Calculated properties

Cd2MgS2Se (Imm2) / PBEsol+D3(BJ) / unit-cell volume (Z = 2) 292.5 Å³
ordered Mg0.75Cd0.25O (Pm-3m) / CHGNet 0.3.0 (machine-learned potential) / cell volume (8 atoms) 87.78 Å³
Heusler SnNi2Sc / PBEsol / unit cell volume 235.2 Å³ / number of formula units Z 4
Cu2LuLaO6 (R32) / MACE-MPA-0 (machine-learned potential) / volume of the conventional unit cell (hexagonal axes, 30 atoms) 337.5 Å³
In8CoSc2 (P4/mmm) / r2SCAN / unit cell volume (Z = 1) 237.1 Å³ / volume per atom 21.56 Å³
ilmenite-type NiMnO3 (R-3) / r2SCAN / volume of the conventional unit cell (hexagonal axes) 278.7 Å³ / number of atoms in the cell 30 / volume per atom 9.290 Å³
Al2Co3Ti3 (R32) / r2SCAN / unit cell volume (hexagonal axes) 321.7 Å³ / number of formula units Z 3
As2STe2 (P2/m) / rev-vdW-DF2 / unit cell volume (10 atoms) 256.2 Å³ / volume per atom 25.62 Å³
IrHf2Mg (Fm-3m) / r2SCAN / unit cell volume 296.5 Å³ / number of atoms in the cell 16
Al3PtMg3Si2 (P-62m) / rVV10 / volume of the conventional unit cell 158.3 Å³ / number of formula units Z 1
Al2InScO6 (R3) / PBE / unit-cell volume (hexagonal axes, Z = 3) 309.1 Å³
Mn2C (Pnnm) / HSE06 (remark: doubtful) / volume of the conventional unit cell 66.43 Å³ / number of formula units Z 2 / volume per atom 11.07 Å³
Pd2NiPt3Ca3Ge6 (F222) / PBEsol / unit-cell volume 1086 Å³ / number of atoms in the cell 60
PbSnLa4O10 (P2/m) / r²SCAN+rVV10 / conventional cell volume 220.0 Å³ / number of formula units Z 1
Al5Cd6Cu6TlS18 (Cm) / r²SCANh / cell volume V 1504 Å³ / number of formula units Z 2
D022 Pd3Nb / PET-OMAD-S (machine-learned potential) / unit cell volume 119.8 Å³ / number of formula units Z 2
BiTaO4 (I41/amd) / PW91 / cell volume (Z = 4) 389.2 Å³
SiGe3S4 (C2) / HSE06+D3 / volume of the conventional unit cell 419.1 Å³ / number of formula units Z 2 / volume per atom 26.19 Å³
MnCrCd2F10 (P2_1/c) / PBE+U / unit cell volume (28 atoms) 415.0 Å³
SrSWO6 (P3) / rMS-RPBEl / volume of the conventional unit cell (9 atoms) 140.2 Å³
Cs2FeCl5 (P4/mmm) / r²SCAN+U+rVV10 / volume of the conventional unit cell 259.0 Å³ / number of atoms in the cell 8
IrTe (P6_3/mmc) / r²SCAN+rVV10 / unit-cell volume (Z = 2) 80.20 Å³ / volume per atom 20.05 Å³
ordered Ta0.5Nb0.5W3 (Cmmm) / PBEsol / cell volume V 257.1 Å³ / number of atoms in the cell 16
Sr2ZrHfO6 (I4/m) / PBEsol / volume of the conventional unit cell 271.8 Å³ / number of formula units Z 2 / volume per atom 13.59 Å³
ordered InTe0.5Se0.5 (P-6m2) / r²SCAN+D3(BJ) / cell volume V 261.9 Å³ / number of atoms in the cell 8
NiCo3 (P6_3/mmc) / r2SCAN / unit-cell volume (Z = 4) 170.2 Å³
GeTeS4 (P1) / r²SCAN+rVV10 / conventional cell volume (12 atoms) 341.9 Å³ / volume per atom 28.49 Å³
CrZnRbF6 (P312) / PET-OMat-S (machine-learned potential) / unit-cell volume (Z = 1) 155.4 Å³
SnSr6O8 (Fm-3m) / r2SCAN / cell volume V 1047 Å³ / number of atoms in the cell 60
Mg4SSe3 (I-42m) / PET-OMAD-S+D3(BJ) (machine-learned potential) / volume of the unit cell (16 atoms) 390.1 Å³
PbGeO4 (P2_1/c) / WC / volume of the unit cell 132.5 Å³ / number of formula units Z 2 / volume per atom 11.04 Å³
PdZrSi (Pnma) / HISS / conventional cell volume 194.6 Å³ / number of formula units Z 4